DFT results

When SrS (Fm-3m) is measured, the linear thermal expansion coefficient is 14 10⁻⁶/K (rock salt, 298 K), the heat capacity is 49 J/(mol K) and the standard entropy is 16.3 cal/(mol K) (298.15 K, low-temperature calorimetry). GGA-PBEsol gives rock-salt SrS (Fm-3m) a direction-averaged CLTE at 300 K of 13.36 10⁻⁶/K, a Grüneisen γ(300 K) of 1.452, an isobaric heat capacity Cp at T = 300 K of 48.10 J/(mol K) and a standard entropy at 298.15 K of 67.74 J/(mol K). Experiment gives SnCa (Cmcm) a standard entropy of 70.7 J/(mol K) (298 K). GGA-PBEsol gives SnCa (Cmcm) a lowest ω_opt(Γ) (< 0 if imaginary) of 53.11 cm-1, a direction-averaged CLTE at 300 K of 15.67 10⁻⁶/K, a Grüneisen γ(300 K) of 1.416, an isobaric heat capacity Cp at T = 300 K of 49.92 J/(mol K) and a standard entropy at 298.15 K of 81.58 J/(mol K). PBEsol, harmonic, at constant volume predicts that Sr2Pd3Ag (P63/mmc) has an isochoric heat capacity at T = 298 K from harmonic lattice dynamics (DFT-PBEsol) of 145.8 J/(mol K). PET-OMAD-S (machine-learned potential) gives Pb3CaTe4 (Pm-3m) a direction-averaged CLTE at 300 K of 21.08 10⁻⁶/K, a Grüneisen γ(300 K) of 2.098, an isobaric heat capacity Cp at T = 300 K of 204.56 J/(mol K) and a standard entropy at 298.15 K of 416.72 J/(mol K).